formula  symmetry  functional  result
HfTiSn2C4  P3m1  DFT-PBEsol  cell volume V 121.1 Å³; number of atoms in the cell 8
C$_6$H$_9$NO$_4$  P2$_1$2$_1$2$_1$  r²SCAN+rVV10  cell volume V 636.8 Å³; number of formula units Z 4
CsCl-type ScPt  -  rev-vdW-DF2  cell volume V 35.35 Å³; number of atoms in the cell 2
body-centered cubic Li  -  BLYP  cell volume V 40.08 Å³; number of atoms in the cell 2
LaFClI  R3m  rVV10  cell volume V (hexagonal axes) 332.9 Å³; number of atoms in the cell 12
YCu5S4  C2/c  DFT-PBE  cell volume V (Z = 4) 687.2 Å³; volume per atom 17.18 Å³
SrTi2ZrO6  P4/mmm  DFT-r2SCAN  cell volume V (10 atoms) 115.9 Å³
Ni$_6$GaTe$_2$  I4mm  DFT-r2SCAN  cell volume V (Z = 2) 259.0 Å³; volume per atom 14.39 Å³
WS$_3$  P6/mmm  PBE+D3(BJ)  cell volume V (12 atoms) 328.8 Å³
Sc6Al2CO  Fm-3m  WC  cell volume V 681.7 Å³; number of formula units Z 4
AlH2SBr3  P21  r²SCAN+rVV10  cell volume V 331.9 Å³; number of atoms in the cell 14
Bi$_2$Te$_3$  R$\bar{3}$m  GFN1-xTB (tight binding)  cell volume V (hexagonal axes) 453.4 Å³; number of formula units Z 3
MnRhPt$_2$  P4/mmm  DFT-r2SCAN  cell volume V (Z = 1) 58.16 Å³
Ge$_2$HfTiO$_6$  Pmm2  DFT-PBE  cell volume V 135.2 Å³; number of formula units Z 1
BaBiF6  P1  r²SCAN+rVV10  cell volume V (16 atoms) 232.3 Å³; volume per atom 14.52 Å³
ordered Si$_{0.3}$Ge$_{0.7}$  R3m  rev-vdW-DF2  cell volume V (hexagonal axes, 30 atoms) 686.2 Å³